Calculated properties

## La4Au2N (space group I4/mmm)
r²SCAN results
hull distance: 56 meV atom⁻¹
energy of cohesion: 4.84 eV atom⁻¹
density of states at the Fermi level: 0.79 per eV per atom
bare electronic specific heat coefficient γ: 13.02 mJ/(mol K²)
density: 8.30 g/cc
formation energy with SOC: -0.956 eV atom⁻¹

## YZr2Al2 (space group P4/mbm)
r²SCAN results
hull distance: 81 meV atom⁻¹
energy of cohesion: 4.91 eV atom⁻¹
density of states at the Fermi level: 0.81 per eV per atom
bare electronic specific heat coefficient γ: 9.50 mJ/(mol K²)
density: 4.91 g/cc

## Y4PtPSe2 (space group P2/m)
r²SCAN results
hull distance: 69 meV atom⁻¹
energy of cohesion: 5.64 eV atom⁻¹
density of states at the Fermi level: 0.63 per eV per atom
bare electronic specific heat coefficient γ: 11.84 mJ/(mol K²)
density: 6.38 g/cc
formation energy with SOC: -1.810 eV atom⁻¹

## YIn (space group Pnma)
r²SCAN results
hull distance: 37 meV atom⁻¹
energy of cohesion: 3.84 eV atom⁻¹
density of states at the Fermi level: 0.53 per eV per atom
bare electronic specific heat coefficient γ: 2.50 mJ/(mol K²)
density: 6.26 g/cc

## Ce5Th3N8 (space group R-3m)
r²SCAN results
hull distance: 2 meV atom⁻¹
energy of cohesion: 6.48 eV atom⁻¹
density of states at the Fermi level: 0.75 per eV per atom
bare electronic specific heat coefficient γ: 28.2 mJ/(mol K²)
density: 9.24 g/cc
formation energy with SOC: -1.729 eV atom⁻¹

## SrZn6Al4 (space group P-6m2)
r²SCAN results
hull distance: 121 meV atom⁻¹
energy of cohesion: 2.35 eV atom⁻¹
density of states at the Fermi level: 0.28 per eV per atom
bare electronic specific heat coefficient γ: 7.2 mJ/(mol K²)
density: 4.94 g/cc

## RuOF (space group P21/c)
r²SCAN results
hull distance: 105 meV atom⁻¹
energy of cohesion: 4.69 eV atom⁻¹
density of states at the Fermi level: 0.26 per eV per atom
bare electronic specific heat coefficient γ: 1.80 mJ/(mol K²)
density: 6.84 g/cc

## MnTi3Se6 (space group R-3)
r²SCAN results
hull distance: 1 meV atom⁻¹
energy of cohesion: 4.51 eV atom⁻¹
density of states at the Fermi level: 0.44 per eV per atom
bare electronic specific heat coefficient γ: 10.4 mJ/(mol K²)
density: 5.28 g/cc

## AgAu4Zn2Si (space group R-3m)
r²SCAN results
hull distance: 103 meV atom⁻¹
energy of cohesion: 3.07 eV atom⁻¹
density of states at the Fermi level: 0.26 per eV per atom
bare electronic specific heat coefficient γ: 4.88 mJ/(mol K²)
density: 12.96 g/cc
formation energy with SOC: -0.054 eV atom⁻¹

## Pd13In5 (space group C2/m)
r²SCAN results
hull distance: 19 meV atom⁻¹
energy of cohesion: 4.13 eV atom⁻¹
density of states at the Fermi level: 0.26 per eV per atom
bare electronic specific heat coefficient γ: 10.8 mJ/(mol K²)
density: 11.15 g/cc

## Sc6BiAs2Te3 (space group C2/m)
r²SCAN results
hull distance: 47 meV atom⁻¹
energy of cohesion: 4.61 eV atom⁻¹
density of states at the Fermi level: 0.39 per eV per atom
bare electronic specific heat coefficient γ: 11.0 mJ/(mol K²)
density: 5.80 g/cc
formation energy with SOC: -1.347 eV atom⁻¹

## CaRhZnGe2 (space group I-4m2)
r²SCAN results
hull distance: 71 meV atom⁻¹
energy of cohesion: 3.91 eV atom⁻¹
density of states at the Fermi level: 0.51 per eV per atom
bare electronic specific heat coefficient γ: 6.00 mJ/(mol K²)
density: 6.47 g/cc

## Sc5Pt3 (space group P6_3/mcm)
r²SCAN results
hull distance: 29 meV atom⁻¹
energy of cohesion: 5.73 eV atom⁻¹
density of states at the Fermi level: 0.91 per eV per atom
bare electronic specific heat coefficient γ: 17.20 mJ/(mol K²)
density: 8.67 g/cc
formation energy with SOC: -1.081 eV atom⁻¹

## CoRuSb6 (space group C2/m)
r²SCAN results
hull distance: 39 meV atom⁻¹
energy of cohesion: 3.43 eV atom⁻¹
density of states at the Fermi level: 0.64 per eV per atom
bare electronic specific heat coefficient γ: 12.08 mJ/(mol K²)
density: 7.62 g/cc
formation energy with SOC: -0.139 eV atom⁻¹

## SrCa4Pd2 (space group P2_1/m)
r²SCAN results
hull distance: 53 meV atom⁻¹
energy of cohesion: 3.03 eV atom⁻¹
density of states at the Fermi level: 0.49 per eV per atom
bare electronic specific heat coefficient γ: 8.05 mJ/(mol K²)
density: 3.50 g/cc

## Ac4Ni3FeO12 (space group P-1)
r2SCAN+U results
hull distance: 0.0 meV atom⁻¹
density of states at the Fermi level: 0.12 per eV per atom
bare electronic specific heat coefficient γ: 5.6 mJ/(mol K²)
density: 9.15 g/cc
formation energy with SOC: -2.570 eV atom⁻¹

## Zr2Zn (space group I4/mmm)
r²SCAN results
hull distance: 18 meV atom⁻¹
energy of cohesion: 4.48 eV atom⁻¹
density of states at the Fermi level: 0.94 per eV per atom
bare electronic specific heat coefficient γ: 6.69 mJ/(mol K²)
density: 6.72 g/cc

## K3U2HfS6 (space group C2/m)
r²SCAN results
hull distance: 30 meV atom⁻¹
energy of cohesion: 4.88 eV atom⁻¹
density of states at the Fermi level: 0.35 per eV per atom
bare electronic specific heat coefficient γ: 9.7 mJ/(mol K²)
density: 5.28 g/cc
formation energy with SOC: -1.735 eV atom⁻¹

## Mn2Fe (space group Cmcm)
r²SCAN results
hull distance: 100 meV atom⁻¹
energy of cohesion: 3.61 eV atom⁻¹
density of states at the Fermi level: 0.65 per eV per atom
bare electronic specific heat coefficient γ: 4.62 mJ/(mol K²)
density: 6.77 g/cc

## Cu4Ag (space group P4/nmm)
r²SCAN results
hull distance: 52 meV atom⁻¹
energy of cohesion: 3.64 eV atom⁻¹
density of states at the Fermi level: 0.28 per eV per atom
bare electronic specific heat coefficient γ: 3.35 mJ/(mol K²)
density: 9.51 g/cc

## Y3Sb (space group P4_2/n)
r2SCAN+rVV10 results
hull distance: 11 meV atom⁻¹
energy of cohesion: 4.69 eV atom⁻¹
density of states at the Fermi level: 0.74 per eV per atom
bare electronic specific heat coefficient γ: 7.04 mJ/(mol K²)
density: 5.43 g/cc
formation energy with SOC: -0.733 eV atom⁻¹

## YNi4In (space group Cmmm)
r²SCAN results
hull distance: 54 meV atom⁻¹
energy of cohesion: 4.50 eV atom⁻¹
density of states at the Fermi level: 0.63 per eV per atom
bare electronic specific heat coefficient γ: 8.94 mJ/(mol K²)
density: 8.09 g/cc

## CaYMgZn (space group F-43m)
r²SCAN results
hull distance: 96 meV atom⁻¹
energy of cohesion: 2.49 eV atom⁻¹
density of states at the Fermi level: 0.74 per eV per atom
bare electronic specific heat coefficient γ: 6.96 mJ/(mol K²)
density: 3.50 g/cc

## La8RuIn2 (space group C2/m)
r²SCAN results
hull distance: 32 meV atom⁻¹
energy of cohesion: 4.23 eV atom⁻¹
density of states at the Fermi level: 0.89 per eV per atom
bare electronic specific heat coefficient γ: 23.0 mJ/(mol K²)
density: 6.87 g/cc